{"compound": "Zr3SnO8", "space_group": "Cm", "method": "PET-OMat-S+D3(BJ) (machine-learned potential)", "max. Γ phonon freq. (computed cell) [1/cm]": 821.8, "mixing enthalpy with respect to C2/m SnO2 and C2/m ZrO2 [meV/atom]": -1.918}
{"compound": "ZnGaAlO4", "space_group": "I-4", "method": "SevenNet-0 (machine-learned potential)", "max. Γ phonon freq. (computed cell) [1/cm]": 703.6}
{"compound": "Mg4CdZnO6", "space_group": "Pm", "method": "r2SCAN", "max. Γ phonon freq. (computed cell) [1/cm]": 691.7, "mixing enthalpy with respect to P-4m2 Mg5ZnO6 and P-4m2 Cd5ZnO6 [meV/atom]": 12.08}
{"compound": "Pd3Ni3Cu2AuIn3", "space_group": "P-1", "method": "r2SCAN", "max. Γ phonon freq. (computed cell) [1/cm]": 229.4, "mixing enthalpy with respect to Pmmm PdNiAuIn and Pmmm PdNiCuIn [meV/atom]": 9.757}
{"compound": "MgCdAl4O8", "space_group": "F-43m", "method": "r²SCAN+D3(BJ)", "max. Γ phonon freq. (computed cell) [1/cm]": 845.3, "mixing enthalpy with respect to Fd-3m CdAl2O4 and Fd-3m MgAl2O4 [meV/atom]": 17.13}
{"compound": "Ti4SiGe3Te4", "space_group": "I-42m", "method": "PBEsol", "max. Γ phonon freq. (computed cell) [1/cm]": 308.5, "mixing enthalpy with respect to P4/nmm TiGeTe and P4/nmm TiSiTe [meV/atom]": 6.987}
{"compound": "Mg2Se3S", "space_group": "Pm", "method": "PET-MAD-S 1.6 (machine-learned potential)", "max. Γ phonon freq. (computed cell) [1/cm]": 375.8}
{"compound": "Li2MnSnSe4", "space_group": "I-4", "system": "under biaxial strain of +1.5% in the (001) plane", "method": "SevenNet-l3i5 (machine-learned potential)", "max. Γ phonon freq. (computed cell) [1/cm]": 309.9, "E(ε) − E(0) [meV/atom]": 1.117, "mean in-plane normal stress in the tension-positive convention [GPa]": 0.451}
{"compound": "Ca2AgAu3In2", "space_group": "P-4m2", "method": "HSE06", "remark": "doubtful: the cells may differ in a second way, such as a distortion that only some of them made, so their differences needn't come from the stated change", "max. Γ phonon freq. (computed cell) [1/cm]": 202.8}
{"compound": "Ba2ZrTiO6", "space_group": "Fm-3m", "method": "r²SCAN+D3(BJ)-ATM", "max. Γ phonon freq. (computed cell) [1/cm]": 787.4}
{"compound": "Ag4Br3I", "space_group": "Pm-3m", "method": "vdW-DF-cx", "max. Γ phonon freq. (computed cell) [1/cm]": 139.9}
{"compound": "NaScSe2", "space_group": "R3m", "method": "r2SCAN", "max. Γ phonon freq. (computed cell) [1/cm]": 296.2}
{"compound": "HgBiSbF8", "space_group": "Cm", "method": "PET-MAD-S 1.6 (machine-learned potential)", "max. Γ phonon freq. (computed cell) [1/cm]": 552.5}
{"compound": "Cs4Br2IClF4", "space_group": "Amm2", "method": "LDA", "max. Γ phonon freq. (computed cell) [1/cm]": 342.0}
{"compound": "Pb6Se2S3", "space_group": "C2", "method": "PBEsol", "max. Γ phonon freq. (computed cell) [1/cm]": 207.3, "mixing enthalpy with respect to C2/m Pb6S5 and C2/m Pb6Se5 [meV/atom]": 6.028}
{"compound": "Cd3HgZn2Te5Se", "space_group": "Cm", "method": "HSE06", "max. Γ phonon freq. (computed cell) [1/cm]": 191.8, "mixing enthalpy with respect to Cm Cd3HgZn2Te6 and Cm Cd3HgZn2Se6 [meV/atom]": 8.102}